First-principles data

GGA-PBEsol gives Ti5Pb (P2/m) (remark: doubtful: it relaxed to a cell whose proportions differ from the given one's by over 8%) a cell volume V of 106.0 Å³ and a number of formula units Z of 1.
PET-OMat-S (machine-learned potential) predicts that AgCuAu2Sn2 (Cmme) has a cell volume V of 477.6 Å³, a number of formula units Z of 4 and a volume per atom of 19.90 Å³.